DFT results

When Si9C (space group Imm2) is calculated with DFT (PBEsol), the conventional cell volume is 354.0 Å³ and the number of formula units Z is 2. We ran DFT (PBE) on SnSiN2O (space group Cc) and found that its unit cell volume (20 atoms) is 305.7 Å³. We ran DFT (r2SCAN) on Rb2SrCu3F12 (space group C2/m) and found that its cell volume V is 536.4 Å³, its number of formula units Z is 2 and its volume per atom is 14.90 Å³. We ran DFT (r2SCAN) on LaAg3Al2 (space group P6/mmm) and found that its unit-cell volume (Z = 1) is 121.4 Å³. When CoCr5O9 (space group P-1) is calculated with r2SCAN+U, the unit-cell volume (Z = 2) is 285.6 Å³ and the volume per atom is 9.520 Å³. When Sc4PAsBi2 (space group P2/m) is calculated with HSEsol+SOC, the unit-cell volume (8 atoms) is 178.0 Å³ and the volume per atom is 22.25 Å³. When LuCo3CuC (space group P6/mmm) is calculated with PET-OMat-S (machine-learned potential), the conventional cell volume is 143.0 Å³ and the number of formula units Z is 2. When ZrSeS (space group P-4m2) is calculated with DFT (PBEsol), the conventional cell volume (24 atoms) is 573.4 Å³. We ran AM05 on Au2TiMoO6 (space group P4/mmm) and found that its volume of the unit cell is 117.2 Å³ and its number of formula units Z is 1. When ordered Cs0.5K0.5Cl (space group R-3m) is calculated with DFT (PBEsol), the cell volume V (hexagonal axes) is 632.2 Å³, the number of atoms in the cell is 12 and the volume per atom is 52.68 Å³. When LuIn5C3At6 (space group P31m) is calculated with rev-vdW-DF2, the unit cell volume is 397.9 Å³ and the number of formula units Z is 1. When YScF6 (space group Fm-3m) is calculated with DFT (LDA), the unit cell volume (Z = 4) is 563.6 Å³ and the volume per atom is 17.61 Å³. When Fe2Pt8Co5Ni (space group I-42m) is calculated with DFT (PBE), the unit cell volume is 434.8 Å³, the number of formula units Z is 2 and the volume per atom is 13.59 Å³. We ran DFT (r2SCAN) on NpPd5Al2 (space group I4/mmm) and found that its conventional cell volume is 258.4 Å³ and its number of atoms in the cell is 16. We ran DFT (r2SCAN) on MgRhB (space group Fddd) and found that its cell volume (48 atoms) is 594.7 Å³ and its volume per atom is 12.39 Å³. When RbNaAgSb (space group P2_1/m) is calculated with r2SCAN+rVV10, the unit-cell volume is 247.7 Å³, the number of formula units Z is 2 and the volume per atom is 30.96 Å³. When Mg3Zn2Ag3 (space group P-62m) is calculated with SevenNet-0 (machine-learned potential), the unit-cell volume is 147.6 Å³ and the number of formula units Z is 1. We ran r2SCAN+rVV10 on CaCuB (space group P-6m2) and found that its unit cell volume is 47.89 Å³ and its number of formula units Z is 1. When PuFeAl (space group C2/m) is calculated with DFT (r2SCAN), the volume of the unit cell (Z = 4) is 221.3 Å³. We ran hybrid DFT (HSE06) on K2CaCl4 (space group C2/m) and found that its unit-cell volume (14 atoms) is 418.5 Å³ and its volume per atom is 29.89 Å³. When Ti3Ag3S8 (space group R-3m) is calculated with DFT (PBEsol), the conventional cell volume (hexagonal axes, Z = 3) is 809.6 Å³ and the volume per atom is 19.28 Å³. When Pr(HCO2)3 (praseodymium(III) formate) (space group R3m) is calculated with DFT (r2SCAN), the volume of the conventional unit cell (hexagonal axes) is 404.0 Å³ and the number of formula units Z is 3. When SrIr2P2 (space group P3_221) is calculated with SevenNet-l3i5 (machine-learned potential), the cell volume (15 atoms) is 285.1 Å³. When Cs2KRbMg2Cd2Sb4 (space group Fmm2) is calculated with hybrid DFT (HSE06), the unit cell volume is 1707 Å³ and the number of atoms in the cell is 48. When SrCa2O3 (space group P-3m1) is calculated with hybrid DFT (HSE06), the unit cell volume (Z = 1) is 89.76 Å³ and the volume per atom is 14.96 Å³. When K2Na3F5 (space group I4/mmm) is calculated with DFT (r2SCAN), the unit-cell volume (20 atoms) is 303.4 Å³ and the volume per atom is 15.17 Å³. We ran vdW-DF-C09 on ScIn2AlO6 (space group R3) and found that its cell volume V (hexagonal axes, 30 atoms) is 344.8 Å³. When Ta6CN2 (space group Pbcn) is calculated with r2SCAN+rVV10, the conventional cell volume (36 atoms) is 479.9 Å³. We ran r2SCAN+U on CuCoF6 (space group I4/m) and found that its cell volume V (16 atoms) is 203.2 Å³. When Ir9Zn5GaSi3 (space group P3m1) is calculated with DFT (r2SCAN), the cell volume is 238.0 Å³ and the number of atoms in the cell is 18. We ran r2SCAN+rVV10 on KPd2TlAl (space group I4/mmm) and found that its cell volume (Z = 4) is 448.6 Å³ and its volume per atom is 22.43 Å³. When Ag3Te2 (space group P-42_1m) is calculated with DFT (r2SCAN), the unit cell volume is 261.8 Å³ and the number of atoms in the cell is 10.